Calculated properties

According to r²SCAN, Fr2CuF8 in I4/mmm has a Bader volume averaged over Fr sites of 39.5 Å³, a Bader volume averaged over Cu sites of 6.3 Å³ and a Bader volume averaged over F sites of 14.3 Å³.
At the r²SCAN level, NbRh4Ga5 in No. 123 shows a reflectivity at 450 nm of 46 %, a reflectivity at 550 nm of 49 %, a reflectivity at 633 nm of 52 % and a reflectivity at 650 nm of 53 %.
At the r2SCAN+U level, GaHfMoO6 in P42nm shows a valence-band separation E_v1 − E_v2 within the VBM spin channel of 0.66 eV.
At the r2SCAN+rVV10 level, Ba2MgBiAs in No. 36 shows a mean net atomic charge of Ba from Bader analysis of 1.27 e, a mean net atomic charge of Mg from Bader analysis of 1.48 e, a mean net atomic charge of Bi from Bader analysis of -1.93 e and a mean net atomic charge of As from Bader analysis of -2.10 e.
At the r2SCAN+rVV10 level, Ag(001) on ZrO2(001) (baddeleyite structure) (remark: this method failed a lab check: a work of adhesion's change between two substrates) shows a separation work of 0.780 J m⁻², a work of adhesion (capped at twice the metal surface energy) of 0.784 J m⁻² and a contact angle (CA) of 113 °. When Ag on ZrO2 is measured, the work of adhesion is 0.43 J/m² (liquid metal).
At the diffusion Monte Carlo on cohesion (with LDA's fixed nodes, against r2SCAN) level, CsBI4 in No. 62 shows a diffusion Monte Carlo correction to the cohesive energy of 0.09 eV per atom.
At the r2SCAN+rVV10 level, Ti3Se2S4 in P3m1 shows a n(Ti 3d) per atom summed over filled states of 2.6, a n(Se 4p) per atom summed over filled states of 4.4, a barycentre of the filled part of the Se 4p band referenced to the Fermi energy of -2.88 eV, a n(S 3p) per atom summed over filled states of 4.6 and a barycentre of the filled part of the S 3p band referenced to the Fermi energy of -3.37 eV.
At the r²SCAN level, Cu2BeSnS4 in I-4 shows a density of 4.33 g/cm^3, an energy relative to competing phases of 16 meV/atom and a cohesive energy of 3.94 eV per atom.